DFT results

CdNa2STe (No. 156) by PBEsol → unit-cell volume (Z = 1) 129.1 Å³
CuAu-I-type MnNi by SevenNet-l3i5 (machine-learned potential) (remark: doubtful) → volume of the unit cell 24.83 Å³, number of formula units Z 1
SiCl2F3I (Cmce) by rVV10 → volume of the conventional unit cell 1258 Å³, number of formula units Z 8
RbLiMnO2 (P-4m2) by r²SCAN → conventional cell volume (Z = 1) 81.00 Å³
Hf2SSe3 (Pm) by PET-MAD-S 1.6+D3(BJ) (machine-learned potential) → unit cell volume 147.3 Å³, number of atoms in the cell 6
CaB2O4 (No. 66) by r²SCAN → unit-cell volume 270.5 Å³, number of formula units Z 4
GaAgNi4 (No. 65) by PBEsol → volume of the conventional unit cell (Z = 2) 142.4 Å³
Zr3Se2S4 (P-1) by PBE+D3(BJ) → unit cell volume (Z = 1) 204.9 Å³
Al3InAsSb3 (No. 160) by PBEsol → volume of the conventional unit cell (hexagonal axes) 696.3 Å³, number of formula units Z 3, volume per atom 29.01 Å³
Mo2WNb2 (No. 12) by PET-MAD-S 1.6 (machine-learned potential) → conventional cell volume (Z = 2) 166.7 Å³
ZrHfO4 (No. 65) by MACE-MPA-0 (machine-learned potential) → unit cell volume (12 atoms) 156.5 Å³
PbHg2SiP4 (No. 82) by r²SCAN → cell volume V (16 atoms) 383.4 Å³, volume per atom 23.96 Å³
Ga2CuLaIn (No. 119) by MACE-MPA-0 (machine-learned potential) → unit cell volume 210.2 Å³, number of formula units Z 2
Al6IrAgNi2Pt2 (No. 107) by r²SCAN → conventional cell volume (Z = 2) 326.4 Å³
SnGa4Se7 (No. 7) by BEEF-vdW → volume of the conventional unit cell 689.0 Å³, number of atoms in the cell 24
La3Ag4In4 (Immm) by r²SCAN → unit cell volume (22 atoms) 556.6 Å³, volume per atom 25.30 Å³
TiPb2SiO6 (No. 123) by r²SCAN → unit cell volume (Z = 1) 112.9 Å³
GeSiO4 (No. 82) by optB88-vdW → volume of the conventional unit cell 171.9 Å³, number of atoms in the cell 12
Nb2WMo (Fm-3m) by r²SCAN → volume of the conventional unit cell 267.8 Å³, number of formula units Z 4
In4BAsSb4 (No. 166) by LDA → volume of the conventional unit cell (hexagonal axes) 708.1 Å³, number of formula units Z 3
BiCd3SbAs2 (No. 187) by LDA → volume of the conventional unit cell 225.8 Å³, number of atoms in the cell 7, volume per atom 32.26 Å³
MgMn6Ge6 (P6/mmm) by PBE → unit cell volume (13 atoms) 186.0 Å³
Zn4Au4La3 (No. 71) by r²SCAN → unit-cell volume (Z = 2) 491.7 Å³
PdK2C2 (No. 164) by vdW-DF-cx → cell volume V (5 atoms) 119.4 Å³, volume per atom 23.88 Å³
Ba4PTe2Br (I4/mmm) by PET-OMAD-S+D3(BJ) (machine-learned potential) → unit cell volume (Z = 2) 602.2 Å³, volume per atom 37.64 Å³
Mg2SrH6 (No. 123) by optB86b-vdW → volume of the conventional unit cell (Z = 1) 114.0 Å³
Ca3Ni3As4O16 (No. 14) by r2SCAN+U → conventional cell volume (52 atoms) 687.4 Å³
Sn3NiHf2 (No. 166) by LAK → unit-cell volume (hexagonal axes) 369.3 Å³, number of formula units Z 3
SnB2TiO6 (R-3) by PBEsol → conventional cell volume (hexagonal axes, Z = 3) 330.8 Å³
Ga3Fe3Mn2 (No. 47) by r²SCAN → unit-cell volume (Z = 1) 104.9 Å³
zincblende SnC by PBEsol → volume of the unit cell (8 atoms) 127.5 Å³, volume per atom 15.93 Å³
Al3PAs2 (No. 8) by PET-OMat-S (machine-learned potential) → unit-cell volume (Z = 4) 542.6 Å³, volume per atom 22.61 Å³